Calculated properties

Formula	Space group	Case	Functional	ΔE vs. competing-phase mixture (PBEsol) [meV per atom]
CuF3	R-3c, no. 167	compare: mixture	PBEsol against the same mixture	-102
Nb2AlC MAX phase	-	compare: mixture	PBEsol against the same mixture	-22
K3Au4	R-3m, no. 166	compare: mixture	PBEsol against the same mixture	8
CuZr3Te6	P31m, no. 157	compare: mixture	PBEsol against the same mixture	24